Computed values

Sc4SiSe3 (space group I4/mmm) by r²SCAN+rVV10 → unit cell volume 323.5 Å³, number of formula units Z 2
AgPdO2 (space group Pmmm) by rMS-RPBEl → unit cell volume (Z = 1) 55.91 Å³
TaHf2Te6 (space group C2/m) by HSE06+D3(BJ) → unit cell volume 491.4 Å³, number of atoms in the cell 18
ZrTa3Si4 (space group Pmm2) by PET-OMat-S (machine-learned potential) → unit cell volume (Z = 1) 133.5 Å³
CdSm2Ge2 (space group P4/mbm) by r²SCAN → unit cell volume 234.5 Å³, number of formula units Z 2
Co (space group Fd-3m) by r²SCAN → unit cell volume 269.8 Å³, number of atoms in the cell 24
Ba4Sb2Te (space group I-42d) by r²SCAN+rVV10 → unit cell volume 1139 Å³, number of atoms in the cell 28, volume per atom 40.68 Å³
PtAg3 (space group I4/mmm) by PET-MAD-S 1.6 (machine-learned potential) → unit cell volume 133.5 Å³, number of atoms in the cell 8, volume per atom 16.69 Å³
LaNbO4 (space group I41/a) by HSE06 → unit cell volume (Z = 4) 337.7 Å³, volume per atom 14.07 Å³
InPdHf (space group P-62m) by r²SCAN → unit cell volume (9 atoms) 171.5 Å³
Ga3PAsSb (space group P3m1) by MACE-MPA-0 (machine-learned potential) → unit cell volume (6 atoms) 148.0 Å³
Pb7Tl2Cs6 (space group P1) by r²SCAN → unit cell volume (15 atoms) 777.6 Å³
beta-TaNO by PET-OMat-S (machine-learned potential) → unit cell volume (12 atoms) 130.4 Å³
GaTlRb2Se6 (space group Cm) by HSE06 → unit cell volume (20 atoms) 613.4 Å³
BaZn(CO3)2 (space group R-3) by r²SCANh → unit cell volume (hexagonal axes, Z = 3) 370.2 Å³, volume per atom 12.34 Å³
SnGaTi4 (space group C2/m) by PET-OMAD-S (machine-learned potential) → unit cell volume 201.6 Å³, number of atoms in the cell 12
VFeCoGe (space group F-43m) by SevenNet-l3i5 (machine-learned potential) → unit cell volume 191.0 Å³, number of formula units Z 4
ZnCu2SiSeS3 (space group Cm) by r²SCAN → unit cell volume 298.2 Å³, number of atoms in the cell 16
LaTiOsO6 (space group F-43m) by r²SCAN → unit cell volume (36 atoms) 458.3 Å³
Sr2Ca2Cd2P2BiSb (space group Cm) by HSE06 → unit cell volume 580.2 Å³, number of atoms in the cell 20
Zn3NaAgO4 (space group Cm) by r²SCAN → unit cell volume (18 atoms) 230.6 Å³, volume per atom 12.81 Å³
ZnZrRuRh (space group F-43m) by rSCAN → unit cell volume 245.3 Å³, number of formula units Z 4
La3Ni4 (space group R-3) by r²SCAN → unit cell volume (hexagonal axes) 856.0 Å³, number of formula units Z 6, volume per atom 20.38 Å³
CrMnNaF6 (space group P-31c) by PBE → unit cell volume 228.1 Å³, number of formula units Z 2
ScAuSe2 (space group P3m1) by PBEsol → unit cell volume (Z = 1) 98.24 Å³
NiNb3 (space group Pm-3n) by SevenNet-l3i5 (machine-learned potential) → unit cell volume (Z = 2) 133.6 Å³
Ta4CN (space group P31m) by PET-MAD-S 1.6 (machine-learned potential) → unit cell volume (Z = 3) 243.5 Å³
Pd2NiTe4 (space group P3m1) by vdW-DF-cx → unit cell volume (7 atoms) 151.6 Å³
CdIn3 (space group P63/mmc) by PBEsol → unit cell volume (Z = 2) 200.1 Å³, volume per atom 25.02 Å³
AlTa (space group R-3m) by PBE → unit cell volume (hexagonal axes, Z = 3) 104.2 Å³
SnPb3 (space group P3m1) by LAK → unit cell volume 176.7 Å³, number of formula units Z 1
Sc3Co2Ag (space group P4/mmm) by r²SCAN → unit cell volume (Z = 1) 102.4 Å³